DFT results

| compound | symmetry | theory | result |
|---|---|---|---|
| α-WP₂ | - | HSE06 | unit cell volume 173.3 Å³; number of formula units Z 4 |
| InSn3I8 | R-3m | r2SCAN+rVV10 | cell volume V (hexagonal axes) 1445 Å³; number of atoms in the cell 36; volume per atom 40.14 Å³ |